First-principles data

AlN3Y2 (space group Immm, No. 71) by r2SCAN => unit cell volume 152.9 Å³, number of formula units Z 2
Li4Sn (space group I4/m, No. 87) by LDA => unit cell volume (10 atoms) 167.5 Å³
ZrAl3-type InPd3 (space group I4/mmm, No. 139) by r2SCAN => unit cell volume (Z = 4) 256.0 Å³
β-Sn (space group I41/amd) by r2SCAN => unit cell volume (4 atoms) 110.3 Å³
Pt3RhW2 (space group Cm, No. 8) by r2SCAN => unit cell volume (Z = 2) 179.4 Å³, volume per atom 14.95 Å³
GaMg2 (space group P-62m, No. 189) by r2SCAN => unit cell volume 175.9 Å³, number of atoms in the cell 9
Co3CuNi3 (space group P63/m, No. 176) by MACE-MPA-0 (machine-learned potential) => unit cell volume (14 atoms) 155.2 Å³
AuBaCdGe2 (space group I-4m2, No. 119) by MACE-MPA-0 (machine-learned potential) => unit cell volume (10 atoms) 241.5 Å³